* Cs4USe4 (I-42m): r²SCAN+rVV10 magnetic moment per formula unit 2.00 μB
* LiNbO3-type zinc metatitanate (R3c, #161): HSE06 magnetic moment per formula unit 0.00 μB
* Co₄Mn₃Ge (P4/mmm, #123): r2SCAN magnetic moment per formula unit 13.41 μB
* VCuNaO₄ (Cmcm, #63): LAK (remark: another spin order may be lower) magnetic moment per formula unit 1.00 μB
* TiNiSb (F-43m): revPBE magnetic moment per formula unit 0.00 μB
* AgHgPtGd (F-43m, #216): PBEsol (remark: another spin order may be lower) magnetic moment per formula unit 7.11 μB
* bunsenite (nickel(II) oxide): sX-LDA (remark: not the ground state) magnetic moment per formula unit 2.0 μB
* TiLiSbO₅ (P-1, #2): r2SCAN magnetic moment per formula unit 0.00 μB
* Zn₂CdMgS₄ (I-42m, #121): r2SCAN magnetic moment per formula unit 0.00 μB
* CuFeZr₂ (P4/mmm, #123): r2SCAN magnetic moment per formula unit 0.00 μB
* GdAs (Fm-3m): PBE magnetic moment per formula unit 6.99 μB
* AlSrB₃O₇ (Cmme, #67): r2SCAN magnetic moment per formula unit 0.00 μB
* rock-salt MoH: r2SCAN magnetic moment per formula unit 0.00 μB
* TcW₇Ba₁₅TlO₄₀ (Cm, #8): HSE06 magnetic moment per formula unit 0.00 μB
* Ga₄Ru₃Mn (Im-3m, #229): r2SCAN magnetic moment per formula unit 0.00 μB
* SbF5 (P-1): r²SCAN+D4 magnetic moment per formula unit 0.00 μB
* Tl₂HfB₂O₆ (R-3m, #166): HSE06 magnetic moment per formula unit 0.00 μB
* Pt₉NiCr₂ (P4/mmm, #123): r2SCAN magnetic moment per formula unit 0.00 μB
* TiGeO₃ (I4/m, #87): HSE06 magnetic moment per formula unit 0.00 μB
* rock-salt magnesium sulfide: r²SCAN+rVV10 magnetic moment per formula unit 0.00 μB
* Co₂MgLaGe₂ (P4mm, #99): r2SCAN magnetic moment per formula unit 1.95 μB
* Co₂W (Immm, #71): WC (remark: another spin order may be lower) magnetic moment per formula unit 0.78 μB
* SnCuAgTe₃ (P2₁/m, #11): r²SCAN+rVV10 magnetic moment per formula unit 0.00 μB
* Zr5Rh2In4 (Pbam): r2SCAN magnetic moment per formula unit 0.00 μB